First-principles data

DFT (r2SCAN) predicts that Ru$_4$Ge$_3$Si (R3) has a unit cell volume (hexagonal axes) of 336.2 Å³ and a number of formula units Z of 3.
HSE06+D3(BJ) gives Y$_2$S$_2$Se (R-3m) a unit cell volume (hexagonal axes) of 377.0 Å³ and a number of formula units Z of 3.
SevenNet-0 (machine-learned potential) gives VCo2Ga (Fm-3m) a unit cell volume of 191.5 Å³ and a number of atoms in the cell of 16.
r2SCAN+rVV10 predicts that IrPt$_2$CoTe$_6$ (P-3m1) has a unit cell volume (Z = 8) of 1873 Å³.
rev-vdW-DF2 predicts that ordered SnS$_{1.5}$Se$_{0.5}$ (C2/m) has a unit cell volume (24 atoms) of 584.0 Å³.
DFT-PBEsol gives Sn$_{16}$Zn$_{15}$BSb$_{32}$ (P-4) a unit cell volume of 1967 Å³ and a number of atoms in the cell of 64.
PET-MAD-S 1.6 (machine-learned potential) gives GaInCdSe$_2$Te$_2$ (C2) a unit cell volume (14 atoms) of 438.8 Å³.
DFT (r2SCAN) gives BaSiTeO$_6$ (P312) a unit cell volume of 125.6 Å³ and a number of atoms in the cell of 9.
PET-OMat-S (machine-learned potential) predicts that NbScO$_4$ (P-4m2) has a unit cell volume of 65.86 Å³, a number of atoms in the cell of 6 and a volume per atom of 10.98 Å³.
PET-OMat-S (machine-learned potential) predicts that FeO (P4$_2$/mmc) (remark: not the ground state) has a unit cell volume of 51.11 Å³, a number of formula units Z of 2 and a volume per atom of 12.78 Å³.
r2SCAN+rVV10 predicts that InOBr (Pmmn) has a unit cell volume (Z = 2) of 127.4 Å³ and a volume per atom of 21.24 Å³.
MACE-MPA-0 (machine-learned potential) gives Sn$_8$Pt$_3$Ir (Pm-3m) a unit cell volume (12 atoms) of 275.9 Å³.
DFT (r2SCAN) gives RuMn$_2$P (P4/mmm) a unit cell volume of 51.60 Å³, a number of formula units Z of 1 and a volume per atom of 12.90 Å³.
DFT (r2SCAN) predicts that PbTi$_2$BaO$_6$ (P4/mmm) has a unit cell volume (10 atoms) of 125.0 Å³.
DFT (r2SCAN) gives Np (Pnma) a unit cell volume (8 atoms) of 145.4 Å³.
r2SCAN+D3(BJ) gives Nb2CSe2 (C2/m) a unit cell volume of 173.1 Å³ and a number of formula units Z of 2.
rev-vdW-DF2 predicts that CdLi$_2$SiSe$_4$ (I-42m) has a unit cell volume of 383.5 Å³ and a number of formula units Z of 2.
DFT-PBEsol predicts that Pd$_3$MnMg$_2$ (P-3m1) (remark: not the ground state) has a unit cell volume (Z = 2) of 180.8 Å³ and a volume per atom of 15.07 Å³.
DFT-PBEsol gives SrCaMn2O5 (Pmmm) a unit cell volume of 106.0 Å³ and a number of formula units Z of 1.
GFN1-xTB (tight binding) predicts that GeSi$_7$ (Amm2) has a unit cell volume of 356.3 Å³, a number of formula units Z of 2 and a volume per atom of 22.27 Å³.
r2SCAN+U+rVV10 predicts that Co$_2$RbCsCl$_8$ (P-1) has a unit cell volume of 366.2 Å³ and a number of formula units Z of 1.
rev-vdW-DF2 gives Hf4SnS9Se (P3m1) a unit cell volume of 337.1 Å³, a number of formula units Z of 1 and a volume per atom of 22.47 Å³.
DFT-PBEsol predicts that PdFeMn (P3m1) (remark: not the ground state) has a unit cell volume of 39.89 Å³ and a number of atoms in the cell of 3.
PET-OMat-S (machine-learned potential) gives Ta2TiSi3C6 (P3m1) a unit cell volume of 146.5 Å³ and a number of formula units Z of 1.